Computed values

Task: estimate the DFT-LDA result for In2GaAs3 [P3m1].
Answer: cell volume V (Z = 1) 156.0 Å³

Task: estimate the DFT (r2SCAN) result for Co2AlGe [Fm-3m].
Answer: cell volume V (Z = 4) 184.0 Å³

Q: What does DFT (r2SCAN) give for Hf2N [R-3m]?
A: The cell volume V (hexagonal axes) is 138.5 Å³ and the number of atoms in the cell is 9.

Q: What does hybrid DFT (HSE06) give for Sc2Te2S [C2/c]?
A: The cell volume V is 528.6 Å³, the number of atoms in the cell is 20 and the volume per atom is 26.43 Å³.

Task: estimate the SevenNet-0 (machine-learned potential) result for CoPdCu [P-3m1].
Answer: cell volume V (6 atoms) 78.13 Å³

Task: estimate the DFT (r2SCAN) result for ScRhZn2 [I4/mmm].
Answer: cell volume V 121.3 Å³ and number of atoms in the cell 8

Task: estimate the hybrid DFT (HSE06) result for NpMn2Si2 [I4/mmm] (remark: doubtful).
Answer: cell volume V 183.4 Å³ and number of atoms in the cell 10

Q: What does r²SCAN+rVV10 give for YZrSb [I4/mmm]?
A: The cell volume V is 301.9 Å³ and the number of atoms in the cell is 12.

Task: estimate the r²SCAN+rVV10 result for W3Te2S4 [C2].
Answer: cell volume V 378.4 Å³ and number of atoms in the cell 18

Q: What does DFT (r2SCAN) give for SrO [P4/mnc]?
A: The cell volume V (76 atoms) is 1376 Å³ and the volume per atom is 18.10 Å³.

Q: What does DFT (PBEsol) give for MgCdHg3Te5 [Imm2]?
A: The cell volume V is 685.6 Å³ and the number of atoms in the cell is 20.

Q: What does PET-OMat-S (machine-learned potential) give for Ga2S2Te [I4/mmm]?
A: The cell volume V is 204.5 Å³, the number of formula units Z is 2 and the volume per atom is 20.45 Å³.